Ca₇Ba₅ (Pmm2) by r²SCAN => cell volume V (Z = 1) 632.8 Å³, volume per atom 52.73 Å³
TiZrHfSe₅S (Cm) by HSE06+D3(BJ) => cell volume V 403.1 Å³, number of formula units Z 2
Ba3Pb5O8 (I4mm) by GGA-PBEsol => cell volume V 623.5 Å³, number of atoms in the cell 32
Bi₃Ba₄NaO₁₂ (Im3̄m) by r²SCAN => cell volume V 627.2 Å³, number of atoms in the cell 40
Bi6TiO8(PO4)2 (C2) by HSE06 => cell volume V (Z = 2) 702.5 Å³
BeLiN (I4̄m2) by r²SCAN => cell volume V (12 atoms) 96.24 Å³
NaSr₄YB₄O₁₂ (P2/m) by HSE06 => cell volume V 275.2 Å³, number of formula units Z 1, volume per atom 12.51 Å³
neptunium(II) oxide (Fm3̄m) by r²SCAN => cell volume V (Z = 4) 117.8 Å³, volume per atom 14.72 Å³